vdW-DF2 gives NiAl3 in P-6m2 a volume of the conventional unit cell of 61.68 Å³ and a number of formula units Z of 1.
DFT (PBEsol) predicts that hexagonal As1 Nb1 in P6₃/mmc has a cell volume V (4 atoms) of 69.93 Å³.
r2SCAN+U gives trigonal Fe1 O9 Rh2 Sr4 in P321 a conventional cell volume of 644.6 Å³ and a number of atoms in the cell of 48.
PET-OMAD-S (machine-learned potential) gives zinc-blende ScN in F-43m a unit cell volume (8 atoms) of 113.3 Å³ and a volume per atom of 14.16 Å³.
r2SCAN+rVV10 gives triclinic Cs1 F3 Pb1 in P1 a unit-cell volume (5 atoms) of 108.8 Å³ and a volume per atom of 21.76 Å³.
DFT (PBEsol) gives Nb6C5P in P-31m a unit cell volume of 140.8 Å³ and a number of formula units Z of 1.
DFT (PBEsol) predicts that ZrCo2Si2 in I4/mmm has a unit-cell volume (10 atoms) of 131.4 Å³.
PBEsol+D3(BJ) predicts that hexagonal CdS has a volume of the unit cell (4 atoms) of 96.96 Å³ and a volume per atom of 24.24 Å³.
rVV10 gives tetragonal H₄NI a volume of the unit cell (12 atoms) of 162.4 Å³.
DFT (PBEsol) gives orthorhombic C1 N1 Ti4 in Cmmm a cell volume V (12 atoms) of 149.1 Å³.
r2SCAN meta-GGA predicts that tetragonal Bi1 Ti1 Zn1 in I4/mmm has a volume of the unit cell (Z = 4) of 244.7 Å³.
HSE06 hybrid DFT predicts that Mg2CdZn2Te5 in I-4m2 has a unit cell volume (20 atoms) of 643.0 Å³.
r2SCAN meta-GGA gives cubic Al1 Fe2 Ru2 Si3 in Pn3̄m a cell volume V (16 atoms) of 184.0 Å³.
PET-MAD-S 1.6 (machine-learned potential) gives W7Mo in P-4m2 a unit-cell volume of 129.1 Å³, a number of formula units Z of 1 and a volume per atom of 16.13 Å³.
PET-OMat-S (machine-learned potential) gives orthorhombic Ir2 La1 Y1 Zn1 in Pmmn a cell volume V of 425.0 Å³ and a number of formula units Z of 4.
DFT (PBEsol) predicts that monoclinic Al3 As1 Ga1 P2 Sb1 in Cm has a unit-cell volume of 367.2 Å³, a number of formula units Z of 2 and a volume per atom of 22.95 Å³.